Calculated properties

r²SCAN predicts that Sc3MgCo8 (R3m) has a log-log slope of magnetic moment versus volume of 0.99 and a bulk modulus (K) of 131 GPa.
GGA-PBEsol gives Rb2PbSe2O8 (R-3m) (at the lattice parameters of K2PbSe2O8) a softest optical mode frequency at q = 0 (negative if unstable) of -30.55 1/cm, a ⟨ε∞⟩ of 3.445, a direction-averaged n(0) of 1.856 and a birefringence n∥ − n⊥ relative to the optic axis of -0.096.